Zr$_{2}$CSi (Pmmn) was studied in r2SCAN meta-GGA, where its conventional cell volume equals 130.2 Å³ and its number of formula units Z equals 2. Within HSE12+SOC, TaNb$_{3}$C$_{2}$N$_{2}$ (P3m1) is found to have a conventional cell volume of 87.64 Å³ and a number of atoms in the cell of 8. Within vdW-DF-C09, LiH2N (Pccn) is found to have a conventional cell volume of 117.0 Å³, a number of formula units Z of 4 and a volume per atom of 7.312 Å³. intermetallic Mn$_{2}$AlPd$_{9}$ (P$\bar{3}$m1) was studied in r2SCAN meta-GGA, where its conventional cell volume equals 176.7 Å³ and its number of formula units Z equals 1. GaVO4 (C2/m) was studied in HSE12, where its conventional cell volume (24 atoms) equals 269.8 Å³. Within HSE06 hybrid DFT, SbVO4 (Pbcn) is found to have a conventional cell volume (24 atoms) of 327.2 Å³. scandium aluminum nitride (ScAlN$_{2}$) (P3m1) was studied in PET-MAD-S 1.6 (machine-learned potential), where its conventional cell volume equals 49.52 Å³ and its number of formula units Z equals 1. Nb$_{2}$CN (Cmc2$_{1}$) was studied in MS2, where its conventional cell volume (Z = 4) equals 180.9 Å³. Ca2HgB2O6 (R-3m) was studied in r2SCAN meta-GGA, where its conventional cell volume (hexagonal axes, 33 atoms) equals 409.0 Å³. Within r2SCAN meta-GGA, Mg2PdPt (I4/mmm) is found to have a conventional cell volume (8 atoms) of 124.3 Å³. Within DFT-LDA, BiSeBr (Pnma) is found to have a conventional cell volume (Z = 4) of 334.1 Å³ and a volume per atom of 27.85 Å³. Within PBE+D3, calcium magnesium oxide (CaMg$_{3}$O$_{4}$) (Pm$\bar{3}$m) is found to have a conventional cell volume of 87.73 Å³, a number of atoms in the cell of 8 and a volume per atom of 10.97 Å³. palladium aluminum germanide (Pd$_{4}$AlGe) (Pmc2$_{1}$) was studied in r2SCAN meta-GGA, where its conventional cell volume equals 176.2 Å³ and its number of formula units Z equals 2. tin germanide (Sn$_{7}$Ge) (P$\bar{4}$3m) was studied in DFT-LDA, where its conventional cell volume equals 252.1 Å³ and its number of formula units Z equals 1. intermetallic LaYAuZn (F$\bar{4}$3m) was studied in MS2, where its conventional cell volume equals 390.7 Å³ and its number of atoms in the cell equals 16. Al4NPAs2 (I-42m) was studied in r2SCAN0, where its conventional cell volume (16 atoms) equals 289.2 Å³. Within r2SCAN meta-GGA, PdCuIn4 (I422) is found to have a conventional cell volume (Z = 2) of 238.8 Å³ and a volume per atom of 19.90 Å³. Within r2SCAN meta-GGA, Pt2Si3 (P-6m2) is found to have a conventional cell volume (Z = 1) of 86.65 Å³ and a volume per atom of 17.33 Å³. Within r2SCAN meta-GGA, intermetallic Mo$_{3}$In (Pm$\bar{3}$n) is found to have a conventional cell volume (8 atoms) of 131.9 Å³ and a volume per atom of 16.49 Å³. BiSbSe$_{3}$ (P2/m) was studied in r2SCAN+rVV10, where its conventional cell volume equals 282.3 Å³, its number of formula units Z equals 2 and its volume per atom equals 28.23 Å³. Within DFT-LDA, zirconium manganese germanide (ZrMnGe) (I4/mmm) (remark: doubtful) is found to have a conventional cell volume (12 atoms) of 184.4 Å³. calcium ruthenium phosphide (CaRu$_{2}$P$_{2}$) (I4/mmm) was studied in HSE06 hybrid DFT, where its conventional cell volume (Z = 2) equals 158.4 Å³ and its volume per atom equals 15.84 Å³. TlO$_{3}$Cl (R3m) was studied in r2SCAN meta-GGA, where its conventional cell volume (hexagonal axes, 15 atoms) equals 256.7 Å³ and its volume per atom equals 17.12 Å³. calcium iridium germanide (CaIr$_{2}$Ge$_{2}$) (I4/mmm) was studied in r2SCAN meta-GGA, where its conventional cell volume equals 179.2 Å³ and its number of atoms in the cell equals 10.